* MoHf$_{2}$Si$_{6}$ (I4/mmm, tetragonal): DFT (PBEsol) cell volume V (Z = 2) 267.6 Å³
* B1 PbS: DFT (LDA) cell volume V (8 atoms) 195.7 Å³
* ZnO (Pnma, orthorhombic): Tersoff (force field) cell volume V 197.6 Å³, number of atoms in the cell 16
* Sn$_{4}$Cu$_{5}$ (C2, monoclinic): DFT (r2SCAN) cell volume V (36 atoms) 632.2 Å³
* C11b NbSi2 (I4/mmm): DFT (r2SCAN) cell volume V (Z = 2) 87.90 Å³, volume per atom 14.65 Å³
* TiHfSr$_{2}$O$_{6}$ (P4/mmm, tetragonal): SevenNet-l3i5+D3(BJ) (machine-learned potential) cell volume V (10 atoms) 130.1 Å³
* MnFe2 (P-3m1): MACE-MPA-0 (machine-learned potential) cell volume V 33.23 Å³, number of atoms in the cell 3
* In$_{2}$Sc$_{3}$N$_{5}$ (I4/mmm, tetragonal): MACE-MPA-0+D3(BJ) (machine-learned potential) cell volume V 236.0 Å³, number of atoms in the cell 20, volume per atom 11.80 Å³
* SnZn$_{2}$Cu$_{4}$GeSe$_{8}$ (C2, monoclinic): MACE-MPA-0 (machine-learned potential) cell volume V 745.4 Å³, number of formula units Z 2, volume per atom 23.29 Å³
* hcp Cd (P6$_{3}$/mmc, hexagonal): DFT (PBEsol) cell volume V (2 atoms) 41.74 Å³, volume per atom 20.87 Å³
* Si2Sb2Te5Se (P1): MACE-MPA-0+D3(BJ) (machine-learned potential) cell volume V 302.0 Å³, number of formula units Z 1
* AlMo$_{2}$ (I4/mcm, tetragonal): r²SCAN+rVV10 cell volume V (12 atoms) 183.0 Å³